When HfSbAs (P4/nmm) is calculated with DFT (r2SCAN), the absolute value of the nuclear quadrupole coupling constant of antimony is 79.5 MHz, the Sb NQR frequency ν_NQR (highest line) is 23.8 MHz, the main component V_zz of the EFG tensor at As is -20.6 ×10²¹ V/m², the EFG asymmetry parameter η at the As site is 0.00, the absolute value of the nuclear quadrupole coupling constant of arsenic is 155 MHz and the As NQR frequency ν_NQR (highest line) is 77.4 MHz.
When FeI3Cl4 (Imm2) is calculated with r2SCAN+U+rVV10, the ΔE_hull is 113 meV per atom, the mass per unit volume is 3.31 g cm⁻³ and the formation energy with SOC is -0.473 eV atom⁻¹.
We ran DFT (r2SCAN) on Sr2LuRuO6 (P21/c) (at 300 K) and found that its κ_ph ∥ a is 3.3 W m-1 K-1, its κ_L,b is 3.2 W m-1 K-1 and its lattice thermal conductivity κ_l in the c direction is 3.4 W m-1 K-1.
We ran DFT (r2SCAN) on TlCr3S5 (C2/m) and found that its elastic constant C46 is -1.1 GPa.
When an oxygen interstitial in theta-alumina is calculated with r2SCAN with HSE06 band edges (remark: further charges may be stable), the (0/−) acceptor level above the valence band is 3.19 eV, the (0/−) acceptor level below the conduction band is 3.37 eV, the (−/2−) double acceptor level above the valence band is 3.41 eV and the (−/2−) double acceptor level below the conduction band is 3.15 eV.
We ran r2SCAN+rVV10 on C26H26Cl4P2W (P-1) and found that its C–H nearest-neighbor distance is 1.08 angstrom, its C–C nearest-neighbor distance is 1.39 angstrom, its C–P nearest-neighbor distance is 1.81 angstrom and its W–Cl nearest-neighbor distance is 2.34 angstrom.
We ran DFT (r2SCAN) on EuBi2O4Cl (P4/mmm) (T/K = 300) and found that its κ_ph ∥ a is 10 W m-1 K-1, its κ_L,b is 10 W m-1 K-1 and its lattice thermal conductivity κ_l in the c direction is 1.3 W m-1 K-1.
When N on S's site in CuHg2InS4 (Pmn21) (site 2a at 0 0.16 0.65) is calculated with r2SCAN with HSE06 band edges, the (0/−) acceptor level above the valence band is 0.03 eV and the (0/−) acceptor level below the conduction band is 0.69 eV.
We ran r2SCAN+rVV10 on amorphous Si95Ge5 oxide (remark: a learned potential made the glass; the cells have voids) and found that its specific heat capacity in the harmonic approximation at 100 K is 0.254 J/g·K, its specific heat capacity in the harmonic approximation at 150 K is 0.399 J/g·K, its specific heat capacity in the harmonic approximation at 200 K is 0.521 J/g·K, its specific heat capacity in the harmonic approximation at 250 K is 0.624 J/g·K, its specific heat capacity in the harmonic approximation at 300 K is 0.711 J/g·K and its specific heat capacity in the harmonic approximation at 400 K is 0.846 J/g·K.
When a film of SrZn2As2(0001) on RbErS2(0001) is calculated with r2SCAN+rVV10 with HSE06 band edges (remark: 4f levels left out), the hole barrier from SrZn2As2 into RbErS2 is -0.78 eV and the electron barrier from RbErS2 into SrZn2As2 is -2.86 eV.
When orthorhombic CsPbBr3 (Pnma) (+1.2% uniaxial strain along [100]) is calculated with DFT (PBEsol), the minimum optical phonon frequency ω_min at the Γ point (imaginary modes negative) is 18.46 cm^-1, the orientationally averaged electronic relative permittivity ε_r,∞ is 4.068 and the orientationally averaged refractive index in the long-wavelength limit is 2.017.
We ran r2SCAN+rVV10 on PdBiSb (P4/nmm) and found that its maximum ρλ over the transport axes is 23.9 ×10⁻¹⁶ Ω m².